First-principles data

Formula; Space group; Case; Theory; Result
CrTiB8; Pmmm, orthorhombic; -; DFT (r2SCAN); "volumetric mass density 3.86 g/cm3; atomisation energy per atom 5.99 eV/atom; total density of states (TDOS) at EF 0.25 per eV per atom"
Si2CGe; R3m, rhombohedral; (11-20) surface, film thickness 7.0 Å; PW91; work function 4.6 eV
ZrNBr; P2_13, cubic; -; r²SCAN+rVV10; magnetic moment per atom 0.0 μ_B/atom
tetragonal TiH2; -; -; DFT (r2SCAN); "ωp,min over all directions 3.22 eV; ħω_p (largest principal component) 3.40 eV; r.m.s. velocity on the Fermi surface 3.32 10⁵ m/s; ρλ product 15.8 10⁻¹⁶ Ω m²; resistivity–mean free path product along the most favorable axis 14.6 10⁻¹⁶ Ω m²; resistivity scaling figure of merit ρ0 × λ (worst axis) 16.4 10⁻¹⁶ Ω m²"
zincblende AlP; F-43m, cubic; sheared by +1.2% between the [110] and [001] axes; GFN1-xTB (tight binding); "strain energy Es 0.465 meV per atom; σ_shear 0.578 GPa"
In7Ni2Lu; I4/mmm, tetragonal; -; DFT (r2SCAN); average volume per atom 21 Å³/atom
ZnBaC2O6; R-3m, rhombohedral; -; DFT-PBEsol; static dielectric constant ε0 12
Bi2HgP2; C2/m, monoclinic; -; r²SCAN with spin-orbit coupling; E_inv (r2SCAN, negative for inverted bands) -0.21 eV